Simulation summary

orthorhombic Na3Pd (Pnma, No. 62) by DFT-r2SCAN → spectral bandwidth of optical hyperbolicity 0.00 eV, C* (CIE L*C*h) 2, CIELAB L* 84, a* (+ red, − green) -1, CIELAB yellow-blue coordinate b* 2, minimum plasma frequency over polarization directions 3.73 eV
hexagonal niobium(IV) selenide (P63/mmc, No. 194) by DFT-r2SCAN → spectral bandwidth of optical hyperbolicity 0.00 eV, C* (CIE L*C*h) 10, CIELAB L* 66, a* (+ red, − green) -3, CIELAB yellow-blue coordinate b* -10, minimum plasma frequency over polarization directions 2.61 eV